Computed values

W4NiIr3 [Amm2]; r²SCAN; total magnetic moment 0.00 μB/formula unit
CuMnAl2 [P4/mmm, tetragonal]; r²SCAN (remark: other calculations of this phase find no net moment); total magnetic moment 2.65 μB/formula unit